Calculated properties

Nb2O3 (niobium(III) oxide) in C2/c, No. 15, (001)-oriented surface, t_film = 9.2 Å
functional: r²SCAN
density of states within about 0.2 eV of the Fermi level: 0.542 states/eV per atom